Calculated properties

| Formula | Symmetry | System | Theory | Result |
|---|---|---|---|---|
| Zr2TeSe3 | Cc | - | r2SCAN+rVV10 | energy per unit area required to peel a layer from the bulk 16.1 meV/Å²; E_exfoliation 69 meV atom⁻¹; interlayer binding energy for an energetically more favourable stacking 18.5 meV/Å²; work function difference ΔΦ between the two faces of the monolayer 0.01 eV |
| Nb2Fe3Co | P63/mmc, no. 194 | - | r2SCAN | G 81 GPa; Young modulus 207 GPa |
| Ti3Pd5 | P4/mmm, no. 123 | cadmium incorporated on the titanium sublattice (next to 10 Pd and 4 Ti), 1 in every 12 substituted | HSE06 | ΔE_sub 1.56 eV |
| Mg5Ag | R32, no. 155 | - | LDA (VWN) | calculated VBM–CBM gap 0.00 eV |
| MnNiPtIn | F-43m, no. 216 | - | r2SCAN + spin-orbit coupling | Mn orbital moment for magnetization along the a axis 0.017 μB; Ni orbital moment for magnetization along the a axis 0.033 μB; Pt orbital moment for magnetization along the a axis 0.030 μB |
| LaMnRhP2 | I-4m2, no. 119 | - | r2SCAN | mean Bader charge on lanthanum atoms 1.59 e; mean Bader charge on manganese atoms 0.83 e; mean Bader charge on rhodium atoms -0.44 e; mean Bader charge on phosphorus atoms -0.99 e |
| Ag4ZnGa | Pmm2, no. 25 | - | r2SCAN | modulus of the gallium nuclear quadrupole coupling e²Qq/h 18.1 MHz; highest ν_NQR(Ga) 9.11 MHz |
| Ba2CaFeSe6 | C2/m, no. 12 | - | PBEsol | unit-cell parameter a 9.481 Å; lattice parameter b 12.10 Å; c lattice constant 6.702 Å; ρ_calc 5.157 g/cm^3; mean nearest-neighbor separation 2.737 Å; mean bond length at the Fe site for 6-fold coordination 2.614 Å |
| NbRhPdCu | I-4m2, no. 119 | - | r2SCAN | unscreened free-electron (Drude) plasma energy 4.85 eV; unscreened plasma energy (minimum over polarisation directions) 4.41 eV; lowest plasmon energy 11.01 eV; total solar absorptance of an opaque surface 43 %; luminous transmittance T_lum for a 10 nm thin film 15 %; spectral width of the hyperbolic regime 0.00 eV |
| K2TlCu2Cl6 | C2/m, no. 12 | - | r2SCAN+U+rVV10 | unscreened plasma frequency 0.83 eV; root-mean-square Fermi velocity 1.17 ×10⁵ m/s; ρλ 88.9 ×10⁻¹⁶ Ω m²; minimum plasma frequency 0.26 eV; highest plasma frequency ωp in any direction 1.34 eV; figure of merit ρλ along the optimal transport axis 35.2 ×10⁻¹⁶ Ω m² |
| Ag6InF12 | R-3, no. 148 | - | r2SCAN | average volume per atom 14.8 Å^3/atom |
| CoSO4·H2O | C2/c, no. 15 | - | r2SCAN+U and HSE06 | static dielectric constant κ 6.8 |